Formula & Space group & Method & Remark & Result \\
\hline
CNbV2 & Cmmm, no. 65 & DFT (r2SCAN) & - & magnetic moment 0.00 μB per formula unit \\
B6ScZr2 & R-3m, no. 166 & DFT (r2SCAN) & - & total magnetic moment 0.00 μB per formula unit \\
Hf4N6Y & Cmcm, no. 63 & DFT (r2SCAN) & - & total magnetic moment 0.00 μB/formula unit \\
HfS4V & P2/m, no. 10 & DFT-PBE & - & net magnetic moment 1.02 μB/formula unit \\
UOs & I213 & DFT (r2SCAN) & - & total spin moment 0.00 μB per formula unit \\
Nb6V7 & R-3m & DFT (r2SCAN) & - & magnetic moment 0.00 μB/formula unit \\
dysprosium orthovanadate & I41/amd, no. 141 & DFT (r2SCAN) & 4f moments left out & total spin moment 0.00 μB/formula unit \\
Ge2LuMn2 & I4/mmm, no. 139 & DFT-PBE & - & total magnetic moment 0.00 μB/formula unit \\